DFT results

We ran r2SCAN on La2CuGaAl6 [P4mm] and found that its K0 is 81 GPa. When V6WMo [Amm2] is calculated with MACE-MPA-0 (machine-learned potential), the K0 is 221 GPa. We ran r2SCAN on Y4Ni3RuSi4 [P-4m2] and found that its K0 is 102 GPa. When Cu3ZnTe4 [I-42m] is calculated with r²SCAN+rVV10, the K0 is 62 GPa. We ran r2SCAN on SrThV2O8 [I-4m2] and found that its K0 is 119 GPa. We ran r2SCAN on Ca2NiAu3Al4 [P-4m2] and found that its K0 is 90 GPa. When SmBiV2W2O12 [P21] is calculated with r²SCAN+U, the K0 is 144 GPa. We ran r2SCAN on TaWIr2 [Pmma] and found that its K0 is 322 GPa. We ran r2SCAN on Ti2MoCo4Al [P4/mmm] and found that its K0 is 182 GPa. We ran r2SCAN on Sc2Nb4Al3C3 [C2/c] and found that its K0 is 148 GPa. We ran PBEsol on Hf4Sn2CN [P-3m1] and found that its K0 is 156 GPa. We ran r2SCAN on tetragonal ErSi2 and found that its K0 is 96 GPa. We ran r2SCAN on ZrTe2O8 [C2/c] and found that its K0 is 155 GPa. We ran r²SCAN+rVV10 on CrTi3Se6S2 [R-3m] and found that its K0 is 51 GPa. We ran r²SCAN+U on MgV4O5 [C2/m] and found that its K0 is 178 GPa. When Mg5IrAg [P4/mmm] is calculated with r2SCAN, the K0 is 65 GPa. We ran r²SCAN+rVV10 on Ba2ZnS3 [Pnma] and found that its K0 is 49 GPa. When CaY2Si2S8 [Cc] is calculated with r2SCAN, the K0 is 46 GPa. We ran r2SCAN on BiZrO4 [P-1] and found that its K0 is 116 GPa. We ran PET-OMat-S (machine-learned potential) on VCu3 [Fm-3m] and found that its K0 is 158 GPa. When Y2TaNbSi2 [P-4m2] is calculated with r2SCAN, the K0 is 110 GPa. When Y3PdAg2 [P4/mmm] is calculated with r2SCAN, the K0 is 79 GPa. When Pd3Ag2Au3 [Immm] is calculated with r2SCAN, the K0 is 151 GPa. We ran r2SCAN on CaNi2Ga2 [P4/nmm] and found that its K0 is 97 GPa.